Computed values

YbMn2Sb2 (P-3m1); r²SCAN+rVV10; absorption cross section per particle volume (C_abs/V) for a small sphere immersed in water, 400 to 700 nm 8.7 μm²/μm³; absorption cross section per particle volume (C_abs/V) for a small sphere immersed in water, 700 to 1350 nm 2.8 μm²/μm³
W2(HPO4)3(PO4) (P1); r²SCAN+U shifted to the HSE06 gap; computed optical absorption onset relative to Eg 0.17 eV; energy at which direct absorption first reaches 10 per micrometre 3.94 eV; direct optical absorption coefficient α at λ = 589 nm 1.8 per μm; ideal solar cell efficiency for a 0.5 μm thick absorber with direct absorption only 20.4 %